Computed values

In₄Al₂As₃Sb₃ in P3m1 / MACE-MPA-0 (machine-learned potential) / unit cell volume (12 atoms) 369.5 Å³
Rb₄Ce₃NpTe₈ in R3̄m / r²SCAN+rVV10 / unit cell volume (hexagonal axes) 1896 Å³ / number of atoms in the cell 48
Pt₂S₂SeTe in P3m1 / PBE+D3(BJ) / volume of the conventional unit cell 120.2 Å³ / number of atoms in the cell 6
K4ZnSb2 in R-3m / SCAN / unit cell volume (hexagonal axes) 888.5 Å³ / number of formula units Z 3
Sc₂InYN₄ in P2/m / GGA-PBEsol / volume of the unit cell 98.41 Å³ / number of atoms in the cell 8
ScNbO4 in P-4m2 / GGA-PBEsol / volume of the conventional unit cell 62.45 Å³ / number of formula units Z 1 / volume per atom 10.41 Å³
Y3Pt2AuIn3 in P-62m / HSE / volume of the conventional unit cell 197.5 Å³ / number of atoms in the cell 9 / volume per atom 21.94 Å³
zinc selenite (ZnSeO₃) in Pbca / r²SCAN / conventional cell volume (40 atoms) 540.4 Å³ / volume per atom 13.51 Å³
Ti₂GaGe in P6₃/mmc / GGA-PBEsol / volume of the conventional unit cell 137.5 Å³ / number of formula units Z 2 / volume per atom 17.19 Å³
full-Heusler Fe2TiGe in Fm-3m / r²SCAN / volume of the conventional unit cell (16 atoms) 188.6 Å³
ZrSe2 in P42/nmc / PET-OMat-S (machine-learned potential) / cell volume (6 atoms) 147.4 Å³
Mo₃WS₄Se₄ in P1 / HSE06+D3(BJ) / cell volume 213.1 Å³ / number of formula units Z 1 / volume per atom 17.75 Å³